Computed values

Crystal  Space group  Theory  Result
HfSiCSn  P3m1  rVV10  unit-cell volume 220.3 Å³; number of atoms in the cell 12; volume per atom 18.36 Å³
BaNi2P2  I4/mmm  HSE06  unit cell volume 185.3 Å³; number of formula units Z 2
PtZn8  I4/mmm  r²SCAN  cell volume V 251.8 Å³; number of formula units Z 2; volume per atom 13.99 Å³
CsW2S6  Fd-3m  PET-MAD-S 1.6 (machine-learned potential)  volume of the unit cell (72 atoms) 1944 Å³
Na7Co2O6  C2/c  r²SCAN+rVV10  unit cell volume 829.2 Å³; number of atoms in the cell 60
Cu5Ni  P-6m2  PBEsol  unit-cell volume (Z = 1) 66.98 Å³
Cs3Nb2AsSe11  Cc  revPBE  cell volume 2613 Å³; number of atoms in the cell 68; volume per atom 38.43 Å³
rock-salt LaTe  Fm-3m  LDA  cell volume (8 atoms) 255.3 Å³
AgPdCrF6  P-31c  PBE+U  conventional cell volume 249.7 Å³; number of atoms in the cell 18
Zn4Bi3Sb  P-6m2  PBEsol  cell volume V (8 atoms) 186.9 Å³
Zr3SiO  Cmcm  HSE06  unit cell volume (Z = 4) 326.3 Å³
Sr5Ga5Si  P-6m2  PET-MAD-S 1.6 (machine-learned potential)  cell volume (Z = 1) 292.8 Å³